YNi5B2 (Immm), Hf substituting for Y, 1 in 4
functional: HSE06
ΔE_sub: 0.17 eV

gamma-Ni2SiO4, Fe-on-Ni substitution (Fe_Ni), 1/8 substitution
functional: PBEsol
ΔE_sub: -0.50 eV

monoclinic AgPd2AuO4 (P2/m, monoclinic), N-on-O substitution (N_O) (3-fold site), 1/12 substitution
functional: r2SCAN
ΔE_sub: 2.94 eV

orthorhombic MgHg3Se2Te2 (Pmm2, orthorhombic), P-on-Se substitution (P_Se) (next to 4 Hg), 1/8 substitution
functional: LDA
remark: doubtful: it includes the strain energy of another functional's geometry
ΔE_sub: 1.04 eV

hexagonal RuI3 (P6_3/mcm, hexagonal), Mn-on-Ru substitution (Mn_Ru), 1/6 substitution
functional: r2SCAN
remark: doubtful: it includes the strain energy of another functional's geometry
ΔE_sub: -2.02 eV

monoclinic Cd3SeTe2 (Cm, monoclinic), Bi-on-Te substitution (Bi_Te) (site 3 of 4), 1/12 substitution
functional: r2SCAN+D3(BJ)-ATM
remark: doubtful
ΔE_sub: 2.18 eV

tetragonal Zr5In2Sn (I4/mcm, tetragonal), Ge-on-In substitution (Ge_In), 1/8 substitution
functional: r2SCAN
ΔE_sub: -1.51 eV

orthorhombic KGa3 (F222, orthorhombic), Sn-on-Ga substitution (Sn_Ga) (5-fold site), 1/18 substitution
functional: LDA
remark: doubtful: it includes the strain energy of another functional's geometry
ΔE_sub: 0.54 eV

monoclinic KLaSiS4 (P2_1, monoclinic), Pb-on-K substitution (Pb_K), 1/4 substitution
functional: AM05
remark: doubtful: it includes the strain energy of another functional's geometry
ΔE_sub: 3.30 eV

tetragonal LaY2In3 (P4/mmm, tetragonal), Hg-on-In substitution (Hg_In) (14-fold site), 1/12 substitution
functional: BEEF-vdW
remark: doubtful: it includes the strain energy of another functional's geometry
ΔE_sub: 0.18 eV

orthorhombic Ta5Si3 (Fmmm, orthorhombic), Cd-on-Si substitution (Cd_Si) (10-fold site), 1/12 substitution
functional: HSE06
ΔE_sub: 2.56 eV

cubic RhBiSe (P2_13, cubic), Pt-on-Rh substitution (Pt_Rh), 1/8 substitution
functional: SevenNet-0 (machine-learned potential)
ΔE_sub: 0.13 eV